First-principles data

HSE06 predicts that CuYBaS3 (Cmcm) has a volume of 23 Å^3/atom. PBEsol gives In4AgPt2 (R-3m) a ΔE_f of -0.3 eV per atom. HISS gives GaIn4As4Sb (Cm) a computed minimum direct band gap of 0.531 eV. r2SCAN predicts that Cu3Zn (Imm2) has an abs. cross section per particle volume (small sphere in water, 400–700 nm) of 22 μm²/μm³ and an abs. cross section per particle volume (small sphere in water, 700–1350 nm) of 2.1 μm²/μm³. r2SCAN gives Ga2NiHf6 (P-62m) a computed energy gap of 0.0 eV. r2SCAN gives Li2ClI (I-42d) (-3% biaxial strain in the (001) plane) a volume of 26 Å^3/atom. r2SCAN+rVV10 predicts that monoclinic Ga2Se3(010) with a D022 NbGa3(001) overlayer has a shortest interatomic distance across the interface of 2.55 Å and an interfacial dipole shift of -0.132 eV. r2SCAN predicts that Sc8SiTe3 (Pm) has a volume of 23 Å^3/atom. HSE06 gives zinc oxide (ZnO) (temperature: 300) a lattice part of the thermal conductivity parallel to c at room temperature (Boltzmann transport theory, HSE06 hybrid DFT) of 58.63 W/mK. Experiment gives it a thermal conductivity of 54 W/(m K) (single crystal, along c, 300 K). r2SCAN gives TbDyP2O8 (I-4m2) an effective mass of electrons of 1.60 m₀. r2SCAN shifted to the HSE06 gap + spin-orbit coupling predicts that NpK2Cs3O6 (C2/m) has a n_∞ of 1.84, an ε_inf of 3.38, a real refractive index (589 nm) of 1.89, a birefringence Δn at long wavelengths of 0.030, an optical birefringence at 589 nm of 0.036 and an Abbe number (ν_d) of 23. r2SCAN+rVV10 with HSE06 band edges predicts that Te-site F (F_Te) in LaSrSbTe (R3m) has a donor level (+/0) above E_v of 0.90 eV and a donor level (+/0) below E_c of 0.01 eV. G₀W₀@r2SCAN, before the exciton predicts that sodium gallate (NaGaO2) (Pnma) has a computed G0W0 band gap without excitonic effects of 5.33 eV. HSE06 predicts that the (100) surface plane of RuMnCaGe2 (I-4m2) (8.0 Å film) has a work function of 4.0 eV. r2SCAN+U predicts that ULi2KBr6 (C2/c) has a principal component of the electric field gradient at the potassium site of 0.94 ×10²¹ V/m², a (V_xx − V_yy)/V_zz at the K site of 0.79, an absolute value of the nuclear quadrupole coupling constant of potassium of 1.37 MHz, a max. NQR freq. (K) of 0.752 MHz, a principal component of the electric field gradient at the lithium site of -0.014 ×10²¹ V/m² and a (V_xx − V_yy)/V_zz at the Li site of 0.95. r2SCAN + spin-orbit coupling predicts that HfScCuS4 (Imma) (remark: The undoped crystal's own electrons and holes change the coefficient by 10 μV/K or more up to 10¹⁸ per cm³ at 300 K, up to 10¹⁹ at 600 K and up to 10²⁰ at 900 K, and the second set's often at heavier doping and lower temperature too. Those values, of which some even have their sign reversed, hang on the gap, and on giving electrons and holes the same relaxation time. r2SCAN usually makes a gap too narrow. HSE06 gives these bands a gap of 0.89 eV) has a 300 K conductivity-to-relaxation-time ratio (undoped) of 0.034 ×10¹⁸ per Ω m s, a 600 K conductivity-to-relaxation-time ratio (undoped) of 0.56 ×10¹⁸ per Ω m s and a 900 K conductivity-to-relaxation-time ratio (undoped) of 1.8 ×10¹⁸ per Ω m s. r2SCAN + spin-orbit coupling gives CoV2S4 (C2/m) an orbital magnetic moment of cobalt with spins along the b axis of 0.080 μB and an orbital magnetic moment of vanadium with spins along the b axis of -0.017 μB. r2SCAN predicts that PdNi3Co4 (C2/m) has a volume of 11 Å^3/atom. r2SCAN gives Zn10Au2Ca (Fmmm) an ε″ (interband, 0.5 eV) of 145, an ε″ (interband, 0.75 eV) of 92, an ε″ (interband, 1 eV) of 54, an ε″ (interband, 1.25 eV) of 35, an ε″ (interband, 1.5 eV) of 26 and an ε″ (interband, 2 eV) of 17. r2SCAN+rVV10 gives OsHo4Te (P21/m) a volume of 26 Å^3/atom. r2SCAN+U gives VNbCa2O6 (P-1) a ΔE_f of -3.1 eV per atom. HSE06 gives monoclinic WCdSr2O6 a net spin moment of 0.0 Bohr magnetons per atom. r2SCAN gives Mg2ZnGa2 (Amm2) an optical reflectivity R at 450 nm of 80 %, an optical reflectivity R at 550 nm of 80 %, an optical reflectivity R at 633 nm of 79 % and an optical reflectivity R at 650 nm of 79 %. LDA gives the (100) surface plane of CaHOF (Pmn21) (10.6 Å film) (remark: doubtful: it includes the strain energy of another functional's geometry) a specific surface energy of 1.0 J/m².